When In2Sb4O8BrCl (space group I4/mmm) is calculated with rSCAN, the cell volume is 493.4 Å³ and the number of atoms in the cell is 32.

We ran MEAM (force field) on MnCo (space group Pmma) and found that its unit cell volume is 45.68 Å³, its number of atoms in the cell is 4 and its volume per atom is 11.42 Å³.

When WMoP2Sb2 (space group Cm) is calculated with r2SCAN meta-GGA, the unit-cell volume (12 atoms) is 215.4 Å³ and the volume per atom is 17.95 Å³.

When WSTe (space group R3m) is calculated with PBE+D3(BJ), the volume of the conventional unit cell (hexagonal axes) is 185.1 Å³ and the number of atoms in the cell is 9.

We ran r2SCAN meta-GGA on LiCuAl7O14H5 (space group R3m) and found that its unit cell volume (hexagonal axes, 84 atoms) is 672.0 Å³.

We ran GGA-PBEsol on K2Hg3Sn2S8 (space group Aea2) and found that its cell volume V is 1645 Å³ and its number of atoms in the cell is 60.

We ran r2SCAN meta-GGA on Rb2NpO4(O2) (space group Immm) and found that its unit cell volume is 347.9 Å³ and its number of formula units Z is 2.

When TlV5Se8 (space group Cm) is calculated with r2SCAN meta-GGA, the unit cell volume (28 atoms) is 596.1 Å³ and the volume per atom is 21.29 Å³.

When MnCoF4 (space group Cmmm) is calculated with CHGNet 0.3.0 (machine-learned potential), the unit-cell volume (Z = 2) is 155.3 Å³ and the volume per atom is 12.94 Å³.

We ran PBE+D3(BJ) on Mg3As2 (space group C2/m) and found that its cell volume (Z = 2) is 209.9 Å³.

We ran LAK on zinc metagermanate ilmenite and found that its unit cell volume (hexagonal axes, Z = 6) is 306.6 Å³.

We ran r2SCAN+rVV10 on C4H12Cl9NW3 (space group P-3m1) and found that its unit cell volume (58 atoms) is 831.7 Å³.

When LaScCu2O2Te2 (space group P4mm) is calculated with r2SCAN meta-GGA, the unit cell volume (Z = 1) is 149.8 Å³.

We ran GGA-PBEsol on In2GaAl2N5 (space group I-4m2) and found that its unit cell volume is 249.8 Å³ and its number of formula units Z is 2.

We ran GGA-PBEsol on ordered In0.75Ga0.25Se (space group I-42m) and found that its cell volume V is 408.8 Å³ and its number of atoms in the cell is 16.

We ran r2SCAN+rVV10 on Ru6AlSi (space group P4/mmm) and found that its unit cell volume (Z = 1) is 107.2 Å³ and its volume per atom is 13.40 Å³.